DFT results

| crystal | symmetry | theory | remark | highest Γ-point phonon frequency [cm⁻¹] |
|---|---|---|---|---|
| Li6PO5F | F-43m | SevenNet-l3i5 (machine-learned potential) | without LO-TO splitting | 997 |
| MgHgZnS3 | Imm2 | r2SCAN+D3(BJ)-ATM | without LO-TO splitting | 370 |